Calculated properties

| formula | space group | functional | result |
|---|---|---|---|
| In4AlSb5 | Cm | SG4 | unit cell volume 666.3 Å³; number of atoms in the cell 20 |
| trigonal ordered In0.25Al0.75As0.5P0.5 | P3m1 | DFT (PBEsol) | unit cell volume (8 atoms) 183.0 Å³ |
| orthorhombic titanium dioxide | Pna21 | r2SCAN meta-GGA | unit cell volume 290.6 Å³; number of formula units Z 4 |
| monoclinic C2InNaO6 | C2/c | HSE06 hybrid DFT | conventional cell volume 468.8 Å³; number of formula units Z 4 |
| Ti4NiSi | P4/mcc | r2SCAN meta-GGA | cell volume V (12 atoms) 183.0 Å³ |
| Cu4TeSe5 | I4/m | DFT (PBEsol) | unit cell volume 360.4 Å³; number of formula units Z 2 |
| rhombohedral Al2Sc5 | R-3m | r2SCAN meta-GGA | conventional cell volume (hexagonal axes) 451.7 Å³; number of atoms in the cell 21; volume per atom 21.51 Å³ |
| rhombohedral AsCuK5Sb | R3m | optPBE-vdW | cell volume V (hexagonal axes) 814.3 Å³; number of formula units Z 3; volume per atom 33.93 Å³ |
| monoclinic BaGa2GeO6 | C2/c | r2SCAN meta-GGA | volume of the conventional unit cell 610.4 Å³; number of formula units Z 4 |
| antifluorite sodium selenide | - | DFT (PBE) | volume of the conventional unit cell 327.3 Å³; number of formula units Z 4 |
| tetragonal Ag3Au2Pd3 | P4mm | DFT (PBEsol) | volume of the unit cell (Z = 1) 126.6 Å³; volume per atom 15.83 Å³ |
| cubic CoFeNi2 | F-43m | EAM (force field) | volume of the conventional unit cell 180.9 Å³; number of atoms in the cell 16 |